Simulation summary

Task: estimate the r2SCAN+rVV10 result for LiSc<sub>3</sub>Se<sub>4</sub> [I4/mmm].
Answer: unit-cell volume 319.0 Å³ and number of formula units Z 2

Task: estimate the r²SCAN result for cotunnite-type BaCl<sub>2</sub>.
Answer: cell volume V (Z = 4) 354.5 Å³ and volume per atom 29.54 Å³

Q: What does GGA-PBE give for ScAg2In [Fm-3m]?
A: The volume of the conventional unit cell (Z = 4) is 314.8 Å³.

Task: estimate the PET-OMat-S+D3(BJ) (machine-learned potential) result for Sr3PbS4 [P4/mmm].
Answer: volume of the conventional unit cell (Z = 1) 213.7 Å³